Calculated properties

In0.5Al0.5As/In0.375Al0.625As on InP(001) was studied in HSE06 + SOC, where its CBO (second layer relative to the first layer) equals 0.172 eV, its VBO (first layer relative to the second layer) equals 0.010 eV, its calculated bandgap of the first layer equals 1.429 eV and its calculated bandgap of the second layer equals 1.611 eV.
Within HSE06 + SOC, the Al0.125In0.875P–In0.4375Ga0.5625As0.25P0.75 heterointerface on a (110) InP substrate is found to have a CBO (second layer relative to the first layer) of -0.250 eV, a VBO (first layer relative to the second layer) of -0.300 eV, a calculated bandgap of the first layer of 1.54 eV and a calculated bandgap of the second layer of 0.987 eV.
Within HSE06 + SOC, the GaP0.375As0.625–GaP heterointerface on a (110) GaAs0.1875P0.8125 substrate is found to have a CBO (second layer relative to the first layer) of 0.045 eV, a VBO (first layer relative to the second layer) of 0.442 eV, a calculated bandgap of the first layer of 1.694 eV and a calculated bandgap of the second layer of 2.181 eV.
the Ge0.25Si0.75–Si0.34375Ge0.625Sn0.03125 heterointerface on a (001) Ge0.25Si0.75 substrate was studied in HSE06 + SOC, where its CBO (second layer relative to the first layer) equals 0.167 eV, its VBO (first layer relative to the second layer) equals -0.506 eV, its calculated bandgap of the first layer equals 1.020 eV and its calculated bandgap of the second layer equals 0.681 eV.